* VTc₂Ge in Fm3̄m: r2SCAN+rVV10, harmonic lowest Γ-point optical phonon frequency (r2SCAN, negative if imaginary) 187 cm⁻¹, r2SCAN maximum zone-center phonon frequency without the nonanalytic correction 239 cm⁻¹, r2SCAN minimum phonon frequency ω_min over cell-doubling modes (< 0 if imaginary) 112 cm⁻¹, frequency of the most unstable phonon mode from r2SCAN (negative, or 0 if all modes are stable) 0 cm⁻¹, upper limit of the r2SCAN phonon spectrum 290 cm⁻¹, average phonon frequency ⟨ω⟩ calculated with r2SCAN 199 cm⁻¹
* TlCu3In6SiTe13 in P1: r2SCAN+rVV10, harmonic lowest Γ-point optical phonon frequency (r2SCAN, negative if imaginary) 17 cm⁻¹, r2SCAN maximum zone-center phonon frequency without the nonanalytic correction 359 cm⁻¹, r2SCAN minimum phonon frequency ω_min over cell-doubling modes (< 0 if imaginary) 15 cm⁻¹, frequency of the most unstable phonon mode from r2SCAN (negative, or 0 if all modes are stable) 0 cm⁻¹, upper limit of the r2SCAN phonon spectrum 362 cm⁻¹, average phonon frequency ⟨ω⟩ calculated with r2SCAN 115 cm⁻¹
* Li₃OF in R3̄c: r2SCAN, harmonic lowest Γ-point optical phonon frequency (r2SCAN, negative if imaginary) -142 cm⁻¹, r2SCAN maximum zone-center phonon frequency without the nonanalytic correction 670 cm⁻¹, r2SCAN minimum phonon frequency ω_min over cell-doubling modes (< 0 if imaginary) -106 cm⁻¹, frequency of the most unstable phonon mode from r2SCAN (negative, or 0 if all modes are stable) -142 cm⁻¹, upper limit of the r2SCAN phonon spectrum 763 cm⁻¹
* Sc₆CN₂ in C2/m, element: Sc: r2SCAN, harmonic lowest Γ-point optical phonon frequency (r2SCAN, negative if imaginary) 176 cm⁻¹, r2SCAN maximum zone-center phonon frequency without the nonanalytic correction 543 cm⁻¹, r2SCAN minimum phonon frequency ω_min over cell-doubling modes (< 0 if imaginary) 67 cm⁻¹, frequency of the most unstable phonon mode from r2SCAN (negative, or 0 if all modes are stable) 0 cm⁻¹, upper limit of the r2SCAN phonon spectrum 599 cm⁻¹, average phonon frequency ⟨ω⟩ calculated with r2SCAN 306 cm⁻¹
* CdBe₄Te₅ in I4̄m2: r2SCAN+rVV10, harmonic lowest Γ-point optical phonon frequency (r2SCAN, negative if imaginary) 40 cm⁻¹, r2SCAN maximum zone-center phonon frequency without the nonanalytic correction 518 cm⁻¹, r2SCAN minimum phonon frequency ω_min over cell-doubling modes (< 0 if imaginary) 24 cm⁻¹, frequency of the most unstable phonon mode from r2SCAN (negative, or 0 if all modes are stable) 0 cm⁻¹, upper limit of the r2SCAN phonon spectrum 518 cm⁻¹, average phonon frequency ⟨ω⟩ calculated with r2SCAN 240 cm⁻¹